{"compound": "Ca2FeRhO6", "space_group": "P21/c, #14", "method": "HSE06 hybrid DFT", "calculated band gap [eV]": 1.15}
{"compound": "AmOI", "space_group": "P4/nmm, #129", "method": "r2SCAN+rVV10", "remark": "without LO-TO splitting", "highest zone-center phonon frequency [cm-1]": 416}
{"compound": "(101) LuGaZrSn4O13 surface", "space_group": "C2/m, #12", "method": "r2SCAN meta-GGA", "surface ionization energy [eV]": 6.93}
{"compound": "Hf2ZrRu", "space_group": "P4/mmm, #123", "method": "r2SCAN meta-GGA", "nearest neighbours (Hf–Ru) [Å]": 2.80, "nearest neighbours (Hf–Zr) [Å]": 3.13}
{"compound": "Ag2CaSnCl6", "space_group": "R3", "method": "DFT (PBEsol)", "mean electron effective mass [m_e]": 1.71}
{"compound": "BaOsO5", "space_group": "Imm2, #44", "method": "r2SCAN meta-GGA", "r2SCAN gap without the coupling [eV]": 1.66}
{"compound": "zinc-blende ZnSe", "space_group": "F-43m", "system": "holes", "method": "HSE06+SOC", "Seebeck coefficient at 300 K (doping 1e+18 per cm³) [μV/K]": 495, "Seebeck coefficient at 300 K (doping 1e+19 per cm³) [μV/K]": 300, "Seebeck coefficient at 300 K (doping 1e+20 per cm³) [μV/K]": 128, "Seebeck coefficient at 300 K (doping 1e+21 per cm³) [μV/K]": 43}
{"compound": "Sr2Pt2Zn", "space_group": "C2/c, #15", "method": "r2SCAN meta-GGA", "reflectance (450 nm) [%]": 42, "reflectance (550 nm) [%]": 47, "reflectance (633 nm) [%]": 49, "reflectance (650 nm) [%]": 49}
{"compound": "BaPr2CuO5", "space_group": "P4/mbm, #127", "method": "r2SCAN meta-GGA", "mean on site force constant (Ba) [N/m]": 79, "mean on site force constant (Pr) [N/m]": 223, "mean on site force constant (Cu) [N/m]": 247, "mean on site force constant (O) [N/m]": 138}
{"compound": "ScTeS", "space_group": "P-1", "system": "temperature: 600, bands: hse06, carriers: holes, doping: 19", "method": "strained cells' levels (r2SCAN, without spin-orbit coupling)", "holes' deformation potential [eV]": 4.1}
{"compound": "BaCa4Se5", "space_group": "C2/m", "method": "r2SCAN+rVV10", "rms displacement along one axis at 298 K (Ba) [Å]": 0.093, "rms displacement along one axis at 298 K (Ca) [Å]": 0.099, "rms displacement along one axis at 298 K (Se) [Å]": 0.094}
{"compound": "RhTe (10-10) (P63/mmc)/MgSiAs2 (101) (I-42d) Schottky contact", "method": "r2SCAN+rVV10 with HSE06 band edges", "remark": "this method failed a lab check: a barrier's change between two metals on one substrate", "electron barrier [eV]": 0.79, "hole barrier [eV]": 0.97}
{"compound": "Bi2Sn2Te5", "space_group": "P-3m1, #164", "method": "HSEsol", "net magnetic moment [μB/atom]": 0.00}
{"compound": "YZnCuSi2", "space_group": "I-4m2, #119", "method": "r2SCAN meta-GGA", "resistivity from phonons at 300 K (in the basal plane) [μΩ cm]": 27.48, "resistivity from phonons at 300 K (along c) [μΩ cm]": 24.67, "electron-phonon coupling constant λ": 0.324, "electrons' mean free path at 300 K [nm]": 9.332}
{"compound": "a-IZO (In:Zn = 56:44)", "method": "r2SCAN+rVV10", "remark": "a learned potential made the glass; this method failed its lab check; its conductivities tend to be low", "Allen-Feldman thermal conductivity (100 K) [W/(m K)]": 0.458, "Allen-Feldman thermal conductivity (150 K) [W/(m K)]": 0.590, "Allen-Feldman thermal conductivity (200 K) [W/(m K)]": 0.680, "Allen-Feldman thermal conductivity (250 K) [W/(m K)]": 0.741, "Allen-Feldman thermal conductivity (400 K) [W/(m K)]": 0.831, "Allen-Feldman thermal conductivity (500 K) [W/(m K)]": 0.857}
{"compound": "AgBi2RhO6", "space_group": "R3", "system": "holes", "method": "HSE06+SOC", "highest power factor over relaxation time (300 K) [×10¹⁰ W/(m K² s)]": 22, "highest power factor over relaxation time (600 K) [×10¹⁰ W/(m K² s)]": 38, "highest power factor over relaxation time (900 K) [×10¹⁰ W/(m K² s)]": 42}
{"compound": "Ga2AsP (100) (P-4m2) [zincblende (110)] with a GaP (110) (F-43m) overlayer, fit 3", "method": "HSE06 hybrid DFT", "remark": "this method missed its lab check", "valence offset (film less substrate) [eV]": -0.34, "conduction offset (film less substrate) [eV]": 0.11}
{"compound": "AlN (10-10) (P63mc) grown on RuAl (100) (Pm-3m)", "method": "r2SCAN+rVV10", "remark": "this method missed its lab check", "static permittivity of the film along the normal": 7.89}
{"compound": "SrMgSi", "space_group": "Pnma", "system": "at 300 K", "method": "r2SCAN meta-GGA", "frequency below which heat is carried (50%) [cm-1]": 52, "frequency below which heat is carried (90%) [cm-1]": 159}
{"compound": "theta-Al2O3", "system": "fluorine–vacancy defect pair (F_O–Va_O)", "method": "PBE0", "binding energy (positive if they attract) (F_O(+1) + v_O(+2) → F_O–v_O(+3)) [eV]": -0.73, "binding energy (positive if they attract) (F_O(+1) + v_O(0) → F_O–v_O(+1)) [eV]": 0.25, "binding energy (positive if they attract) (F_O(0) + v_O(0) → F_O–v_O(0)) [eV]": 0.82, "binding energy (positive if they attract) (F_O(-1) + v_O(0) → F_O–v_O(-1)) [eV]": 0.73}
{"compound": "amorphous zinc hafnium tin oxide (Hf/(Zn+Hf+Sn) = 0.15, Sn/(Zn+Hf+Sn) = 0.11)", "method": "r2SCAN+rVV10", "remark": "a learned potential made the glass", "electronic dielectric constant": 4.24, "static dielectric constant": 15.4}
{"compound": "Ta5Al3C", "space_group": "P63/mcm, #193", "method": "DFT-LDA", "bulk modulus [GPa]": 205}
{"compound": "In3GaP3As", "space_group": "Pm", "system": "-0.75% biaxial strain in the (001) plane", "method": "r2SCAN meta-GGA", "lowest optical phonon at the zone centre (negative if imaginary) [cm⁻¹]": 57.11}
{"compound": "NdMn2O5", "space_group": "Pbam, #55", "system": "at 600 K", "method": "r2SCAN+U", "cubic forces at classical thermal displacements percent of harmonic": 19, "four phonon percent of heat carrying phonons scattering": 5, "tunnelling percent of conductivity": 9}
{"compound": "Li2Au2Ni", "space_group": "Pmmn, #59", "system": "2 + 2 superlattice", "method": "r2SCAN meta-GGA", "remark": "doubtful", "largest spin moment on one atom [μB]": 0.527}
{"compound": "BaPt4B", "space_group": "P6/mmm, #191", "method": "r2SCAN meta-GGA", "states at Fermi level with spin-orbit coupling [per eV per atom]": 0.35}
{"compound": "MgIrIn2", "space_group": "Cmcm, #63", "method": "r2SCAN meta-GGA", "volume [Å³/atom]": 20.3}
{"compound": "Hf2Ni2InSb", "space_group": "I-42d", "method": "r2SCAN meta-GGA", "energy above hull [meV/atom]": 0.0, "cohesive energy [eV/atom]": 5.14, "density [g/cm³]": 10.53, "formation energy with spin-orbit coupling [eV/atom]": -0.642}
{"compound": "Sc3CoIn2", "space_group": "P4/mmm, #123", "system": "at 10 GPa", "method": "TASK", "net magnetic moment [μB/atom]": 0.01}
{"compound": "CsAgTeS3", "space_group": "P21/c, #14", "method": "r2SCAN+rVV10", "rms displacement along one axis at 298 K (Cs) [Å]": 0.163, "rms displacement along one axis at 298 K (Ag) [Å]": 0.165, "rms displacement along one axis at 298 K (Te) [Å]": 0.125, "rms displacement along one axis at 298 K (S) [Å]": 0.140}
{"compound": "Cu2HgSiTe2S2", "space_group": "C2, #5", "system": "vacant tellurium site", "method": "r2SCAN with HSE06 band edges", "transition level above valence band (0/-1) [eV]": 0.83, "transition level below conduction band (0/-1) [eV]": 0.18}
{"compound": "MgCoNi", "space_group": "Imma, #74", "method": "r2SCAN meta-GGA", "density [g/cm³]": 5.96, "energy above competing phases [meV/atom]": 31, "cohesive energy [eV/atom]": 3.76, "states at Fermi level [per eV per atom]": 0.52}